First-principles data

| compound | space group | method | result |
|---|---|---|---|
| MgInAlSe<sub>2</sub>S<sub>2</sub> | C2, monoclinic | r²SCAN | average nearest-neighbor distance around Se (CN = 3) 2.521 Å; average nearest-neighbor distance around S (CN = 3) 2.403 Å |
| Ge<sub>2</sub>SeTe | Pm, monoclinic | r2SCAN+rVV10 | average nearest-neighbor distance around Se (CN = 3) 2.592 Å |